According to DFT (r2SCAN), Pb2VTcO6 (P4/mbm) has a magnetic moment of 0.00 μB/formula unit.
At the DFT (PBE) level, hexagonal intermetallic CeNi$_5$ (#191) shows a magnetic moment of 0.88 μB/formula unit.
At the DFT (r2SCAN) level, rhombohedral lanthanum scandium zinc silicide (La$_{11}$ScZn$_{12}$Si$_{12}$) (#155) (remark: the magnetic order is undecided) shows a magnetic moment of 3.05 μB/formula unit.
According to DFT (r2SCAN), rhombohedral intermetallic Pd$_7$Pt$_6$Cu$_{19}$ (#166) has a magnetic moment of 0.00 μB/formula unit.
At the DFT (r2SCAN) level, trigonal intermetallic NiPd$_3$Cu$_2$ (#164) (remark: the magnetic order is undecided) shows a magnetic moment of 1.57 μB/formula unit.
According to r²SCAN+rVV10, hexagonal magnesium hafnium nitride (Mg$_2$HfN$_2$) (#186) has a magnetic moment of 0.00 μB/formula unit.
According to DFT (r2SCAN), tetragonal intermetallic Ta$_4$Mo$_3$Cr (#123) has a magnetic moment of 0.71 μB/formula unit.
According to DFT (r2SCAN), Na3TaO4 (Pmn21) has a magnetic moment of 0.00 μB/formula unit.
According to r²SCAN+U, rhombohedral cerium magnesium fluoride (CeMgF$_6$) (#148) has a magnetic moment of 0.00 μB/formula unit.
At the DFT (r2SCAN) level, monoclinic Cu$_2$GeSeTe$_2$ (#9) shows a magnetic moment of 0.00 μB/formula unit.
At the DFT (r2SCAN) level, orthorhombic lanthanum nickel arsenide (La$_5$Ni$_2$As) (#33) shows a magnetic moment of 0.00 μB/formula unit.
At the mBJ level, monoclinic C$_2$N$_2$NiSSe (#8) (remark: another spin order may be lower) shows a magnetic moment of 2.00 μB/formula unit.
According to DFT (PBEsol), rhombohedral BO$_3$Y (#167) has a magnetic moment of 0.00 μB/formula unit.
According to DFT (r2SCAN), SrMn4Sb5 (P-6m2) (remark: the magnetic order is undecided) has a magnetic moment of 14.95 μB/formula unit.
At the r²SCAN+rVV10 level, Ti2Ir2Co2MgGa (P-4m2) (remark: another spin order may be lower) shows a magnetic moment of 1.0 μB/formula unit.
According to r²SCAN+U, cubic cesium potassium iron fluoride (Cs$_2$KFeF$_6$) (#225) has a magnetic moment of 5.0 μB/formula unit.
At the DFT (r2SCAN) level, monoclinic intermetallic TaIr$_3$PtAu (#12) shows a magnetic moment of 0.00 μB/formula unit.
According to r²SCAN+D3(BJ), CuCl4 (C2/m) (remark: another spin order may be lower) has a magnetic moment of 1.0 μB/formula unit.
According to r²SCANh, scheelite-type BaMoO$_4$ has a magnetic moment of 0.00 μB/formula unit.
At the DFT (r2SCAN) level, cubic intermetallic Na$_3$Rh$_4$Ga$_4$ (#217) shows a magnetic moment of 0.00 μB/formula unit.
According to r²SCAN+U+rVV10, tetragonal Cl$_3$MoO (#113) (remark: the magnetic order is undecided) has a magnetic moment of 0.00 μB/formula unit.
According to HISS, trigonal intermetallic Ru$_2$Co (#164) (remark: other calculations of this phase find no net moment) has a magnetic moment of 3.27 μB/formula unit.
According to DFT (r2SCAN), tetragonal niobium carbide (Nb$_2$C) (#136) has a magnetic moment of 0.00 μB/formula unit.
According to DFT (PBEsol), PbGd2NiO5 (Immm) (remark: another spin order may be lower) has a magnetic moment of 15.19 μB/formula unit.